DFT-r2SCAN run on Sc4ZrN4 in I4/m finished: high-frequency edge of the phonon DOS = 572 cm⁻¹, mean phonon frequency = 348 cm⁻¹, Debye temperature from the mean phonon frequency = 668 K, largest gap in the phonon spectrum = 40 cm⁻¹, zero-point energy = 64.8 meV atom⁻¹, cv at 298 K = 0.537 J/g·K
r²SCAN+rVV10 run on Ba1 Lu2 Te4 in Pnma, #62 finished: high-frequency edge of the phonon DOS = 172 cm⁻¹, frequency of the highest longitudinal optical (LO) mode at the Γ point = 172 cm⁻¹, mean phonon frequency = 96 cm⁻¹, Debye temperature from the mean phonon frequency = 183 K, largest gap in the phonon spectrum = 0 cm⁻¹, zero-point energy = 17.8 meV atom⁻¹
DFT-r2SCAN run on B2 Co1 Ir5 Mg2 in P4/mbm, #127 finished: high-frequency edge of the phonon DOS = 702 cm⁻¹, mean phonon frequency = 245 cm⁻¹, Debye temperature from the mean phonon frequency = 469 K, largest gap in the phonon spectrum = 67 cm⁻¹, zero-point energy = 45.5 meV atom⁻¹, cv at 298 K = 0.198 J/g·K
r²SCAN+rVV10 run on Tl(IO3)3 in R-3 finished: high-frequency edge of the phonon DOS = 825 cm⁻¹, frequency of the highest longitudinal optical (LO) mode at the Γ point = 814 cm⁻¹, mean phonon frequency = 332 cm⁻¹, Debye temperature from the mean phonon frequency = 637 K, largest gap in the phonon spectrum = 226 cm⁻¹, zero-point energy = 61.7 meV atom⁻¹
r²SCAN+rVV10 run on Br1 I1 K6 O2 in P4/mmm, #123 finished: high-frequency edge of the phonon DOS = 334 cm⁻¹, frequency of the highest longitudinal optical (LO) mode at the Γ point = 330 cm⁻¹, mean phonon frequency = 130 cm⁻¹, Debye temperature from the mean phonon frequency = 250 K, largest gap in the phonon spectrum = 24 cm⁻¹, zero-point energy = 24.2 meV atom⁻¹
DFT-r2SCAN run on Ag1 Al1 Se4 Zn2 in I-42m, #121 finished: high-frequency edge of the phonon DOS = 384 cm⁻¹, frequency of the highest longitudinal optical (LO) mode at the Γ point = 384 cm⁻¹, mean phonon frequency = 162 cm⁻¹, Debye temperature from the mean phonon frequency = 311 K, largest gap in the phonon spectrum = 116 cm⁻¹, zero-point energy = 30.1 meV atom⁻¹
DFT-r2SCAN run on GdCuO3 in Pnma (remark: may be too low, without LO-TO splitting) finished: high-frequency edge of the phonon DOS = 635 cm⁻¹
DFT-r2SCAN run on Ag1 O6 Sb2 in C2/m, #12 (remark: has imaginary modes; may be too low, without LO-TO splitting) finished: high-frequency edge of the phonon DOS = 676 cm⁻¹
r²SCAN+U run on As1 Mg1 Mn1 O6 in P-31c, #163 (remark: may be too low, without LO-TO splitting) finished: high-frequency edge of the phonon DOS = 713 cm⁻¹
DFT-r2SCAN run on cubic perovskite SrSiO3 finished: high-frequency edge of the phonon DOS = 829 cm⁻¹, frequency of the highest longitudinal optical (LO) mode at the Γ point = 783 cm⁻¹, mean phonon frequency = 405 cm⁻¹, Debye temperature from the mean phonon frequency = 777 K, largest gap in the phonon spectrum = 0 cm⁻¹, zero-point energy = 75.4 meV atom⁻¹
DFT-r2SCAN run on Au5 Cs7 O2 in Immm, #71 finished: high-frequency edge of the phonon DOS = 562 cm⁻¹, mean phonon frequency = 88 cm⁻¹, Debye temperature from the mean phonon frequency = 169 K, largest gap in the phonon spectrum = 218 cm⁻¹, zero-point energy = 16.4 meV atom⁻¹, cv at 298 K = 0.173 J/g·K
r²SCAN+rVV10 run on B1 Mg1 in R-3m, #166 finished: high-frequency edge of the phonon DOS = 860 cm⁻¹, mean phonon frequency = 422 cm⁻¹, Debye temperature from the mean phonon frequency = 810 K, largest gap in the phonon spectrum = 27 cm⁻¹, zero-point energy = 78.5 meV atom⁻¹, cv at 298 K = 1.00 J/g·K